1. HgC4N2H4Br2 (space group Imma): r2SCAN+rVV10 me* along a 1.6 mₑ, b-axis electron effective mass 2.9 mₑ, me* along c 10 mₑ